bixbyite diindium trioxide, Zn_In-Mg_In complex; PBE0 (remark: the host may rearrange around Mg_In–Zn_In(+1); the host may rearrange around Zn_In(+1)); binding energy Eb (positive means attraction) for (Mg_In–Zn_In)[+1] formed from Mg_In[0] + Zn_In[+1] 1.51 eV
MnHf3Te8 (R-3m); r2SCAN+rVV10; Hf NQCC (absolute value) 761 MHz; Hf NQR frequency ν_NQR (highest line) 161 MHz